DFT results

AcSbO2Se (Cmcm) by r2SCAN shifted to the HSE06 gap -> long-wavelength refractive index 2.50, high-frequency dielectric constant 6.23, index of refraction n for 589 nm light 2.64, long-wavelength birefringence 0.134, birefringence value (Δn) at λ = 589 nm 0.164, Abbe number 14